* BaCaNb$_{2}$O$_{6}$ [Amm2]: SevenNet-0 (machine-learned potential) conventional cell volume 277.6 Å³, number of formula units Z 2
* 2H-stannic sulfide: rev-vdW-DF2 unit cell volume 69.01 Å³, number of formula units Z 1